DFT results

crystal, space group, system, method, formation energy [eV/atom], experimental value
CaLu2C6, C2/m, nonmagnetic calculation, r²SCAN, -0.25, -
Li3CuMn2S4, I-42m, -, PBE, -0.87, -
BeCO3, P-6, -, PBE, -1.80, BeCO3 (phase not stated): formation enthalpy = -245 kcal/mol (298.15 K)
LiBaSn3, Cmcm, -, r²SCAN, -0.51, -
calcite-type SrCO3, R-3c, -, HSE06, -2.34, SrCO3 (Pnma): formation enthalpy = -1220.1 kJ/mol (298 K)
LaRh6Ge4, P-6m2, -, r²SCAN, -0.79, -
LiDyS2, R-3m, -, r²SCAN, -2.10, -
Ce2ScB5, Pmma, -, PBE, -0.56, -